Calculated properties

(0001)-oriented AlFe4VSi2 surface (space group R-3m), a half layer of Fe termination above Al and, on the other side, a half layer of Fe termination above Si / DFT-r2SCAN / mean surface energy γ: 3.11 J/m^2 / average of the principal surface stresses (mean of both faces, tension positive): 2.1 N/m
Ba3AuIn (space group Fmmm) / DFT-r2SCAN / mean Bader basin volume V_Bader of Ba: 32.8 Å3 / mean Bader basin volume V_Bader of Au: 41.5 Å3 / mean Bader basin volume V_Bader of In: 51.6 Å3
Co2Be (space group I4/mcm), double counting: fixed, bands: pbesol, kelvin: 600 / PBEsol+DMFT at 600 K with a fixed double counting / spectral weight on magnetic ions normalised to the total at the poorer edge of the DMFT energy gap, assigned 0 if there is no gap or a broad band sets it: 0.00 %
InAuCuMg (space group F-43m) / DFT-r2SCAN (remark: metallic, and in good metals electrons carry most of the heat) / K/G: 4.53 / speed of longitudinal sound waves: 3.62 km s⁻¹ / shear sound velocity: 1.50 km s⁻¹ / Debye-averaged speed of sound: 1.69 km s⁻¹ / Debye characteristic temperature: 195 K / κ_min: 0.55 W m⁻¹ K⁻¹
CoSr2Si2O7 (space group C2/c) / r2SCAN+U / heat of formation: -3.0 eV per atom
Ag3C3N3Te2S (space group Cm) / MVS / hole effective mass (harmonic mean over directions): 0.615 m_e
Al6AgCa (space group P4/mmm) / DFT-r2SCAN / ρ × λ (worst axis): 33.1 ×10⁻¹⁶ Ω m²
Zr2RhAu (space group Amm2) / DFT-r2SCAN / main component V_zz of the EFG tensor at Rh: 5.83 ×10²¹ V/m² / electric field gradient asymmetry η at the rhodium nucleus: 0.88
BaOsF6 (space group R-3) / r2SCAN shifted to the HSE06 gap / ordinary index n_o at 589 nm (E ⊥ c): 1.71 / n (E ∥ c, λ = 589 nm): 1.74
NpSe2I12 (space group R-3m) / r2SCAN+rVV10 / per-atom electron population of the occupied Np(6d) states: 2.3 / per-atom electron population of the occupied Np(5f) states: 4.0 / neptunium 5f band centre (filled states only, valence band top at zero): -0.95 eV / per-atom electron population of the occupied Se(4p) states: 3.9 / per-atom electron population of the occupied I(5p) states: 5.1 / iodine 5p band centre (filled states only, valence band top at zero): -1.49 eV
Fe3YGe2 (space group C2/m) / DFT-r2SCAN / ω_p: 3.21 eV / r.m.s. Fermi speed: 4.17 ×10⁵ m/s / ρλ: 22.0 ×10⁻¹⁶ Ω m² / lowest plasma frequency ω_p: 2.96 eV / maximum plasma frequency: 3.43 eV / electrical resistivity times electron mean free path (ρ·λ) for transport along the best axis: 18.7 ×10⁻¹⁶ Ω m²
tungsten trioxide (space group P63/mcm) / r2SCAN + spin-orbit coupling / Seebeck coefficient S_a of the undoped material at 900 K: -319 μV K⁻¹ / c-axis Seebeck coefficient α_c (undoped, T = 900 K): -647 μV K⁻¹
cubic BN(110) on a cubic GaN(110) substrate / r2SCAN+rVV10 / work of separation: 1.13 J/m^2 / minimum interfacial distance: 1.45 Å / interface dipole: 2.05 eV
TiO2(100) [P42/mnm] deposited on LiTaO3(11-20) / r2SCAN+rVV10 with HSE06 band edges / band offset VBM(film) − VBM(substrate): 1.02 eV / band offset CBM(film) − CBM(substrate): -0.854 eV
WFeLaCaO6 (space group P1) / r2SCAN+U / nearest-neighbour W–O distance: 1.90 Å / nearest-neighbour Fe–O distance: 2.03 Å / nearest-neighbour Ca–O distance: 2.36 Å / nearest-neighbour La–O distance: 2.37 Å
In2Ag2SiS6 (space group Cc) / DFT-r2SCAN / elastic modulus c46: -3.5 GPa
metavanadic acid (space group P-1) / r2SCAN+U+rVV10 / average volume per atom: 12 A^3/atom
BaFe2(PO4)2 (space group P1), (001) surface, ending in half a plane of Ba over O, P and 2 O, from the bulk band edges / DFT-HSE06 / E_vac − E_VBM: 4.0 eV
alpha-zirconium sulfate / DFT-r2SCAN / Frohlich constant for electrons: 4.60 / stabilisation energy of the electron polaron: 364 meV / average ħω_LO: 74 meV
AuSbO4 (space group Cmmm) / r2SCAN+rVV10 / m_e*[001]: 0.80 m_e / electron effective mass m_e* along the a direction: 1.0 m_e
TiAu5 (space group P-62m) / DFT-PBEsol / frequency of the lowest Γ-point optical mode (negative values denote imaginary frequencies): 57.00 cm⁻¹ / phonon-limited basal-plane resistivity at room temperature: 26.86 μΩ cm / phonon-limited resistivity along the c axis at room temperature: 18.88 μΩ cm / electron mean free path λ (300 K): 6.580 nm
copper zinc silicon selenide (space group I-42m) / DFT-r2SCAN (remark: without LO-TO splitting) / highest optical phonon frequency at Γ: 403 cm⁻¹
CsCdPuSe3 (space group Cmcm) / r2SCAN+rVV10 shifted to the HSE06 gap / RI at 589 nm (along a): 2.41 / refractive index along the b axis at 589 nm: 2.20 / n (E ∥ c, λ = 589 nm): 2.38
TlAgSr2Br6 (space group R3) / r2SCAN+rVV10 / nearest-neighbour Ag–Br distance: 2.86 Å / nearest-neighbour Sr–Br distance: 3.00 Å / nearest-neighbour Tl–Br distance: 3.16 Å